Computed values

| formula | space group | system | theory | remark | result | observed |
|---|---|---|---|---|---|---|
| MgAu2Zn intermetallic | P4/mmm | - | r²SCAN+SOC | doubtful | mean Fermi velocity 13.08 10⁵ m/s | - |
| hcp Ca | P6_3/mmc | - | DFT (LDA) | - | mean Fermi velocity 2.755 10⁵ m/s; shear modulus (Hill average) 10.25 GPa; Young's modulus (Hill average) 26.16 GPa; energy relative to the fcc structure -0.58 meV/atom; Poisson's ratio (Hill average) 0.277; longitudinal speed of sound in a polycrystal 4.371 km/s | Ca (Fm-3m): Poisson's ratio = 0.31 (348 K), longitudinal speed of sound = 4.39 km/s; Ca (fcc, Fm-3m): Young's modulus = 20 GPa; Ca (α (A1), Fm-3m): shear modulus = 7.9 GPa (298 K) |
| CaYPt2 | P4/mmm | +1.5% uniaxial strain along [001], other dimensions held | DFT (r2SCAN) | doubtful | mean Fermi velocity 6.956 10⁵ m/s | - |
| HfCd intermetallic | P4/nmm | - | AM05 | doubtful | mean Fermi velocity 4.623 10⁵ m/s | - |